DFT-HSE06 run on C10H8N4O2 (No. 14) finished: computed direct gap Eg^dir = 2.32 eV, computed Eg^SOC = 2.29 eV
r²SCAN+rVV10 run on PdSn4As2 (C2/m) finished: worst-axis resistivity scaling figure of merit ρ0 × λ = 138 ×10⁻¹⁶ Ω m²
r²SCAN+rVV10 and r²SCAN run on MgMoO4 (No. 15) finished: strongest IR peak position = 632 cm⁻¹, intensity of the strongest infrared line = 1429 km/mol, summed IR intensity ΣI_IR = 4721 km/mol, max. polar LO freq. = 970 cm⁻¹
r²SCAN+rVV10 run on In4AsSe3 (I4/mmm) finished: G-modulus = 28 GPa, modulus of elasticity = 73 GPa